Calculated properties

[r2SCAN+rVV10 shifted to the HSE06 gap] hexagonal Se2 Tl1 Y1 (No. 194): ordinary refractive index at 589 nm = 2.90, refractive index for 589 nm light polarised parallel to the c-axis = 3.03
[r2SCAN+rVV10 shifted to the HSE06 gap] orthorhombic Cs1 Mg1 Sm1 Te3 (No. 63): refractive index along the a axis at 589 nm = 2.82, refractive index n along [010] at λ = 589 nm = 2.53, refractive index for 589 nm light polarised parallel to the c-axis = 2.70
[r2SCAN+rVV10 shifted to the HSE06 gap] monoclinic C₂H₁₀AlB₅N₂O₁₀ (No. 7): refractive index n along [010] at λ = 589 nm = 1.52, refractive index for 589 nm light polarised parallel to the c-axis = 1.53, refractive index n at 589 nm for polarisation normal to (100) = 1.55
[r2SCAN+U+rVV10 shifted to the HSE06 gap] monoclinic Cl8 Fe2 Ga1 (No. 8): refractive index n along [010] at λ = 589 nm = 1.88, refractive index for 589 nm light polarised at an angle of 32° to the a-axis = 1.92, 589 nm refractive index for polarization 31° off the c-axis = 1.99
[r2SCAN shifted to the HSE06 gap with spin–orbit coupling] monoclinic B2 Cd1 O6 Pb2 (No. 12): 589 nm refractive index for polarization 14° off the c-axis = 2.12, refractive index n along [010] at λ = 589 nm = 2.22, refractive index for 589 nm light polarised at an angle of 15° to the a-axis = 2.32
[r2SCAN shifted to the HSE06 gap] α-CsSO₂F: refractive index along the a axis at 589 nm = 1.54, refractive index n along [010] at λ = 589 nm = 1.63, refractive index for 589 nm light polarised parallel to the c-axis = 1.57
[r2SCAN+U shifted to the HSE06 gap] tetragonal Ni1 O6 Rh1 Te1 (No. 102): ordinary refractive index at 589 nm = 2.03, refractive index for 589 nm light polarised parallel to the c-axis = 1.61
[r2SCAN+rVV10 shifted to the HSE06 gap] triclinic In1 P1 S4 (No. 2): 589 nm refractive index for polarization 45° off the c-axis = 2.31, RI at 589 nm (vibration direction 44° from b) = 2.56, refractive index for 589 nm light polarised at an angle of 7° to the a-axis = 2.68
[r2SCAN+U shifted to the HSE06 gap] monoclinic Co1 Mn1 O3 (No. 12): refractive index for 589 nm light polarised at an angle of 8° to the a-axis = 2.87, refractive index n along [010] at λ = 589 nm = 3.13, refractive index at 589 nm for light polarized nearly perpendicular to the ab plane = 3.26
[r2SCAN+U shifted to the HSE06 gap] triclinic Co1 Fr2 Li2 O4 (No. 2): RI at 589 nm (vibration direction 30° from b) = 1.94, refractive index for 589 nm light polarised at an angle of 30° to the a-axis = 1.99, 589 nm refractive index for polarization 28° off the c-axis = 2.02
[r2SCAN+rVV10 shifted to the HSE06 gap] monoclinic S6 Sn1 Te2 (No. 12): refractive index for 589 nm light polarised at an angle of 31° to the a-axis = 3.67, 589 nm refractive index for polarization 42° off the c-axis = 4.49, refractive index n along [010] at λ = 589 nm = 4.83
[r2SCAN shifted to the HSE06 gap] BaCaBi4O8 (R3m): ordinary refractive index at 589 nm = 2.44, refractive index for 589 nm light polarised parallel to the c-axis = 2.49